Calculated properties

When the (20-1) Sr2AuPb2 surface (space group C2/m) is calculated with r2SCAN, the work function is 2.7 eV.
We ran r2SCAN on the (001) Sc3Co2Si4 surface (space group C2/m) (outermost layer Sc, subsurface Co) and found that its work function is 3.3 eV.